First-principles data

Compound & Space group & Functional & Energy above the hull (EAH) [meV atom⁻¹] & Energy of cohesion [eV per atom] & Mass density [g/cm³] & Formation energy with SOC [eV per atom] \\
\hline
monoclinic SrBiO$_4$B & P2$_1$/c & r2SCAN & 0.0 & 5.50 & 6.12 & -2.346 \\